Calculated properties

r²SCAN+rVV10 run on KSrPTe4 (#11) finished: K 3p electron count per atom (filled states) = 6.0, K 3p-band center vs. VBM (occupied states) = -14.04 eV, P 3p electron count per atom (filled states) = 3.2, P 3p-band center vs. VBM (occupied states) = -5.54 eV, Te 5s electron count per atom (filled states) = 1.8, Te 5s-band center vs. VBM (occupied states) = -10.29 eV